Simulation summary

[DFT-r2SCAN] Ti2VC3 in I4/mmm: unit cell volume (Z = 2) = 116.3 Å³, volume per atom = 9.695 Å³
[r2SCAN+rVV10] C2H10CdCl4N2 in P21/c: unit cell volume = 454.5 Å³, number of atoms in the cell = 38, volume per atom = 11.96 Å³
[DFT (LDA)] NaPb3 in Pm-3m: unit cell volume (Z = 1) = 109.2 Å³
[DFT-r2SCAN] K2TaNbO6 in P4mm: unit cell volume = 128.3 Å³, number of formula units Z = 1
[DFT-r2SCAN] PtSbAs in P21/c: unit-cell volume = 254.5 Å³, number of atoms in the cell = 12
[DFT-r2SCAN] WFe4 in Fmmm: volume of the unit cell = 254.4 Å³, number of atoms in the cell = 20
[DFT-PBEsol] Co3Cu in P-6m2: volume of the conventional unit cell = 42.73 Å³, number of formula units Z = 1
[DFT-r2SCAN] Ta5Cu3 in I4/mcm: unit cell volume (Z = 4) = 504.6 Å³
[DFT-PBEsol] HgSe in Cmc21: cell volume (8 atoms) = 230.9 Å³
[MS-B86bl] LaGa2Si2 in P-3m1: unit cell volume (5 atoms) = 109.0 Å³
[MACE-MPA-0 (machine-learned potential)] V6IrNi in Pm-3: unit-cell volume = 105.0 Å³, number of formula units Z = 1, volume per atom = 13.13 Å³
[DFT-r2SCAN] TiGe2N4 in P63/mmc: conventional cell volume (Z = 2) = 161.4 Å³
[PBE+D3] berthierite (FeSb2S4) in Pnma: unit cell volume (28 atoms) = 532.3 Å³
[DFT-r2SCAN] Ta4BC in P4/mbm: unit-cell volume (Z = 4) = 317.9 Å³, volume per atom = 13.25 Å³
[DFT-PBE] A15 Mo3Ga in Pm-3n: cell volume V = 122.3 Å³, number of formula units Z = 2
[PET-OMAD-S (machine-learned potential)] Au3Ag6In2 in C2/m: unit cell volume = 383.6 Å³, number of formula units Z = 2
[DFT-PBE] CsCl-type TaMo: unit cell volume = 33.72 Å³, number of atoms in the cell = 2
[DFT-r2SCAN] Fe6In2B in P-62m: unit cell volume (Z = 1) = 121.3 Å³
[DFT-HSE06] AuMg5 in P-62m: unit cell volume (Z = 1) = 120.6 Å³
[DFT-PBE] AlB2N3 in Cm: unit cell volume = 109.4 Å³, number of formula units Z = 2
[DFT-r2SCAN] SrBaNH in R3m: unit cell volume (hexagonal axes, 12 atoms) = 261.3 Å³, volume per atom = 21.77 Å³
[rev-vdW-DF2] InO in I4/mmm: unit-cell volume (8 atoms) = 148.2 Å³, volume per atom = 18.52 Å³
[DFT-r2SCAN] TiV5CrMo in Immm: unit-cell volume = 218.6 Å³, number of formula units Z = 2
[DFT-r2SCAN] Cs2Al2O(OH)6 in Aea2: volume of the conventional unit cell = 877.2 Å³, number of formula units Z = 4
[DFT-r2SCAN] YCo4Al in F-43m: unit-cell volume = 334.6 Å³, number of formula units Z = 4
[r2SCAN+D3(BJ)] YZnAsO in R-3m: volume of the conventional unit cell (hexagonal axes, 24 atoms) = 411.1 Å³
[mBEEF] Ni2CuAl3 in P-3m1: conventional cell volume (6 atoms) = 71.68 Å³
[DFT-PBEsol] MgZnMo2N4 in P-3m1: unit cell volume = 78.12 Å³, number of formula units Z = 1
[DFT-HSE06] BaSeCl in C2/m: cell volume V = 379.2 Å³, number of atoms in the cell = 12
[r2SCAN-L] CaMg6Y in P-6m2: unit cell volume (Z = 1) = 201.1 Å³, volume per atom = 25.14 Å³
[PET-OMat-S (machine-learned potential)] Sn3C5 in P-43m: unit cell volume (Z = 1) = 105.0 Å³
[DFT-r2SCAN] RuAl2 in I4/mmm: volume of the conventional unit cell = 82.32 Å³, number of atoms in the cell = 6